DFT results

Compound	Space group	Method	Result
TaNbAsP	Pc	PBE	unit-cell volume 134.4 Å³; number of formula units Z 2
GaSb	P42/mnm	r2SCAN	unit-cell volume (Z = 4) 244.1 Å³; volume per atom 30.51 Å³